[r2SCAN+D3(BJ)] SrAg2GaAl [Imm2]: conventional cell volume = 216.6 Å³, number of atoms in the cell = 10
[r2SCAN] lanthanum rhodium germanide (La₃Rh₄Ge₄) [No. 71]: conventional cell volume = 451.0 Å³, number of atoms in the cell = 22
[PBEsol] hafnium titanium carbide (Hf₂TiC₃) [No. 164]: unit cell volume (Z = 1) = 69.24 Å³
[PET-OMat-S (machine-learned potential)] barium yttrium silicide (BaY₂Si₆) [No. 166]: volume of the conventional unit cell (hexagonal axes) = 570.8 Å³, number of formula units Z = 3
[r2SCAN+D3(BJ)] AlBP₂ [No. 187] (remark: doubtful: it relaxed to a cell whose proportions differ from the given one's by over 8%): volume of the unit cell (Z = 1) = 83.69 Å³, volume per atom = 20.92 Å³
[r2SCAN+rVV10] niobium oxide (NbO) [No. 221]: unit cell volume = 74.60 Å³, number of formula units Z = 3
[PET-OMat-S (machine-learned potential)] Nb3Mn [P4/nmm] (remark: not the ground state): unit cell volume (Z = 2) = 134.1 Å³
[LAK] yttrium aluminum nitride (YAlN₂) [No. 123]: cell volume V = 49.25 Å³, number of formula units Z = 1, volume per atom = 12.31 Å³
[optB88-vdW] potassium iridium selenide (KIrSe₂) [No. 164]: volume of the conventional unit cell = 94.57 Å³, number of formula units Z = 1, volume per atom = 23.64 Å³
[r2SCANh] tin germanide (SnGe) [No. 11]: volume of the unit cell = 227.5 Å³, number of formula units Z = 4
[PET-MAD-S 1.6 (machine-learned potential)] IrIn intermetallic [No. 12]: conventional cell volume (Z = 10) = 365.4 Å³
[BEEF-vdW] LaYCu2In6 [Amm2]: cell volume V = 487.8 Å³, number of atoms in the cell = 20
[r2SCAN] sodium americium sulfide (NaAm₂S₃) [No. 71]: unit-cell volume = 287.8 Å³, number of formula units Z = 2
[r2SCAN] Sr₁₀Mg₅W₃Mo₂O₃₀ [No. 87]: volume of the conventional unit cell (100 atoms) = 1234 Å³
[PET-MAD-S 1.6+D3(BJ) (machine-learned potential)] HfGeSi₄N₈ [No. 216]: volume of the unit cell (56 atoms) = 516.6 Å³
[r2SCAN] zinc tin nitride (ZnSnN₂) [No. 6]: unit cell volume (16 atoms) = 217.4 Å³, volume per atom = 13.59 Å³